Calculated properties

Na2Ag2NpTe4 (space group C2/m) by r²SCAN+rVV10 -> V/N 28.5 Å3/atom
Ba3Mg2Zn4 (space group C2/m) by r²SCAN -> ε′(633 nm) -9.4, optical dielectric constant (imaginary part, 633 nm) 10
I4/mmm MoSi2(001) on Pnma SrY2O4(001) by r²SCAN+rVV10 with HSE06 band edges (remark: this method failed a lab check: a barrier's change between two metals on one substrate) -> electron Schottky barrier 1.74 eV, hole Schottky barrier 3.56 eV
C$_{3}$H$_{6}$ClNO (space group P2$_{1}$/c) by r²SCAN+rVV10 -> hole eff. mass (2° from [101]) 5.7 m₀, b-axis hole mass m$_{h}$,b 7.6 m₀, hole eff. mass (21° from [10−1]) 22 m₀
ZnN4H8Cl2 (space group C2/m) by r²SCAN+rVV10 -> B/G 1.92, longitudinal wave speed c$_{L}$ 4.80 km/s, v$_{t}$ 2.66 km/s, Debye sound velocity v$_{D}$ 2.96 km/s, Debye temperature 421 K, κ$_{min}$ 1.3 W m⁻¹ K⁻¹
BaSr$_{2}$V$_{2}$O$_{8}$(01-15) surface (space group R-3m), 3 O termination above O, from the bulk band edges by HSE06 -> CBM depth below vacuum 2.30 eV
BaSmCuSe$_{2}$S (space group Cmcm) by r²SCAN+rVV10 shifted to the HSE06 gap -> refractive index n (λ → ∞) 2.55, ion-clamped dielectric constant 6.49, refractive index n (λ = 589 nm) 2.75, long-wavelength Δn 0.075, 589 nm birefringence 0.087, photon energy hν at the 1 per micron onset of direct absorption 2.47 eV
vanadium aluminium carbide MAX phase (space group P6$_{3}$/mmc), biaxially strained by -1% in the (11-20) plane by r²SCAN -> lowest zone-center optical phonon frequency (negative if imaginary) 115.1 1/cm
Rb$_{2}$Hf$_{3}$OF$_{12}$ (space group R-3m) by r²SCAN -> formation energy -3.91 eV atom⁻¹
wurtzite BP (space group P63mc), at 600 K by r²SCAN -> κ$_{ph}$ ∥ a 170 W m⁻¹ K⁻¹, κ$_{L}$,b 170 W m⁻¹ K⁻¹, κ$_{lat}$ (c axis) 140 W m⁻¹ K⁻¹
BaSr4S5 (space group Immm) by r²SCAN+rVV10 -> elastic constant C$_{11}$ 94.2 GPa, elastic constant C$_{12}$ 18.0 GPa, elastic constant C$_{13}$ 44.4 GPa, elastic constant C$_{22}$ 120 GPa, elastic constant C$_{23}$ 18.4 GPa, elastic constant C$_{33}$ 95.3 GPa
TiNb$_{5}$NiPt (space group Pmm2) by r²SCAN -> V/N 16.6 Å3/atom
SrSbO2Cl (space group Cmcm), at 600 K by r²SCAN -> lattice thermal conductivity along the a axis within a single 100 nm grain 1.6 W m⁻¹ K⁻¹, lattice thermal conductivity κ$_{L}$ of an individual 100 nm crystallite along the b axis 0.70 W m⁻¹ K⁻¹, c-axis κ$_{ph}$ within one 100 nm crystallite 3.8 W m⁻¹ K⁻¹
LaHfNbO$_{6}$ (space group P-31c) by SevenNet-0 (machine-learned potential) -> formation energy -3.23 eV atom⁻¹
NiAuBi$_{2}$ (space group P-3m1) by r²SCAN -> compression modulus 89 GPa
Hf$_{6}$TiN$_{7}$ (space group R-3m) by rev-vdW-DF2 -> mean density of states in a window of roughly ±0.4 eV centred on E$_{F}$ 0.321 states/eV per atom
Hf9InSn2 (space group P4/mmm) by r²SCAN -> mean Bader basin volume V$_{Bader}$ of Hf 19.5 Å3, mean Bader basin volume V$_{Bader}$ of In 26.3 Å3, mean Bader basin volume V$_{Bader}$ of Sn 28.2 Å3
CsRh$_{5}$Te$_{8}$ (space group C2/m) by r²SCAN+rVV10 -> number of electrons in occupied 5p states per Cs atom 6.0, normalized first moment of the occupied Cs 5p projected density of states about E$_{F}$ -9.70 eV, number of electrons in occupied 4d states per Rh atom 8.3, normalized first moment of the occupied Rh 4d projected density of states about E$_{F}$ -2.85 eV, number of electrons in occupied 5s states per Te atom 1.8, normalized first moment of the occupied Te 5s projected density of states about E$_{F}$ -11.89 eV
GaAs$_{1-x}$P$_{x}$ (x = 0.0625)/Ge heterojunction, (110) orientation, at the in-plane lattice constant of GaAs by HSE06 + SOC -> VBM of GaAs$_{0.9375}$P$_{0.0625}$ relative to Ge -0.604 eV, calculated E$_{g}$(GaAs$_{0.9375}$P$_{0.0625}$) 1.349 eV, calculated E$_{g}$(Ge) 0.711 eV
InNbCN (space group P-6m2) by PET-MAD-S 1.6 (machine-learned potential) -> formation energy -0.06 eV atom⁻¹
Mg$_{2}$InNbN$_{4}$ (space group Pmn2$_{1}$) by r²SCAN -> DOS effective mass m$_{d}$* of the conduction band 1.6 m₀, conduction band effective density of states N$_{c}$ at 300 K 4.9e+19 cm^-3, energy separation to the next conduction band 0.96 eV, effective mass of holes 2.9 m₀, valence-band density-of-states effective mass 5.9 m₀, valence band effective density of states N$_{v}$ at 300 K 3.6e+20 cm^-3
K$_{2}$Be(C$_{2}$O$_{4}$)$_{2}$ (potassium beryllium oxalate) (space group Pnma), at a temperature of 300 K by r²SCAN -> lattice thermal conductivity along the a axis within a single 100 nm grain 0.74 W m⁻¹ K⁻¹, lattice thermal conductivity κ$_{L}$ of an individual 100 nm crystallite along the b axis 0.85 W m⁻¹ K⁻¹, c-axis κ$_{ph}$ within one 100 nm crystallite 1.0 W m⁻¹ K⁻¹
Y3Au4Al4 (space group Immm) by r²SCAN -> ε′(633 nm) -6.2, optical dielectric constant (imaginary part, 633 nm) 10
PdGeS$_{3}$ (space group C2/m) by r²SCAN+rVV10 -> percent a-axis strain at 1% volumetric strain 0.47, axial strain ε$_{b}$ (%) at a volume strain of 1% 0.06, relative change in cell parameter c (%) for a relative volume change of 1% 0.48
Ta$_{5}$W (space group Cmmm) by HSE06 (remark: without LO-TO splitting) -> highest phonon wavenumber at q = 0 (without LO–TO splitting) 179 1/cm
TlInPaCl$_{6}$ (space group P-31c) by r²SCAN+rVV10 shifted to the HSE06 gap -> refractive index n (λ → ∞) 1.78, ion-clamped dielectric constant 3.17, refractive index n (λ = 589 nm) 1.81, long-wavelength Δn 0.063, 589 nm birefringence 0.068, Abbe value 34
Sr$_{3}$Pt$_{4}$Ge$_{2}$ (space group C2/m) by r²SCAN -> elastic constant C$_{11}$ 95.4 GPa, elastic constant C$_{12}$ 52.9 GPa, elastic constant C$_{13}$ 45.9 GPa, elastic constant C$_{22}$ 120 GPa, elastic constant C$_{23}$ 64.6 GPa, elastic constant C$_{33}$ 104 GPa
CdGaAsS (space group R3m), Si$_\text{Ga}$ center, under the most favorable growth conditions for the defect by r²SCAN with HSE06 band edges -> defect formation energy with E$_{F}$ halfway between the VBM and CBM 0.02 eV
ZnMoO$_{4}$ (zinc molybdenum oxide) (space group Cmcm) by r²SCAN -> crystallographic density D$_{x}$ 4.764 g/cm³, avg. NN distance r$_{NN}$ 1.815 Å, a 5.765 Å, cell length b 8.593 Å, c 6.341 Å, average distance from the Zn site to its 4 nearest neighbors 2.085 Å; vs experiment: ZnMoO4 (P-1): density 4.34 g/cm³
RuPt$_{5}$Pd$_{4}$(110) surface (space group P4/mmm), 5.8-Å-thick slab by HSE06 (remark: doubtful: it includes the strain energy of another functional's geometry) -> surface energy γ 1.92 J m-2
Y6RhCu5 (space group Cmmm) by r²SCAN -> nearest-neighbour Y–Rh distance 2.97 Å, nearest-neighbour Y–Cu distance 2.98 Å
BiInTeS2 (space group P21/m), interstitial H by HSE06 -> (+/-) level relative to the valence band maximum 1.50 eV, (+/-) level's depth below the conduction band minimum 0.11 eV